DFT results

KAuTe₂ (P4/mbm) by PET-OMat-S (machine-learned potential) → cell volume (8 atoms) 280.6 Å³
LiHfCu₄ (F-43m) by DFT-HSE06 → unit cell volume (24 atoms) 336.5 Å³
TiPtZn (P4mm) by DFT-PBEsol → unit-cell volume (Z = 2) 87.58 Å³
FeOCl (Pmmn) by r²SCANh → volume of the conventional unit cell (6 atoms) 101.7 Å³, volume per atom 16.95 Å³
Pt (Fm-3m) by RPBE → conventional cell volume (4 atoms) 63.54 Å³, volume per atom 15.88 Å³
Sc₂NiAlO₆ (R3) by SevenNet-l3i5 (machine-learned potential) → volume of the conventional unit cell (hexagonal axes, 30 atoms) 315.4 Å³
Sc₂MnNi (P4/mmm) by BEEF-vdW → unit-cell volume 66.29 Å³, number of atoms in the cell 4
SrCaPBr (P4/mmm) by PET-OMAD-S+D3(BJ) (machine-learned potential) → unit-cell volume (4 atoms) 104.1 Å³